CsScInTe$_{3}$ [P2$_{1}$/m] by r2SCAN+rVV10 → unit cell volume 440.2 Å³, number of formula units Z 2
Y2HfIr3 [P4/mmm] by MS0 → unit cell volume 112.9 Å³, number of atoms in the cell 6
tetragonal In₂NiRh [P4/mmm] by HSE → unit cell volume (4 atoms) 63.54 Å³
Ta$_{2}$Be$_{17}$ [R$\bar{3}$m] by r²SCAN → unit cell volume (hexagonal axes, 57 atoms) 499.3 Å³, volume per atom 8.760 Å³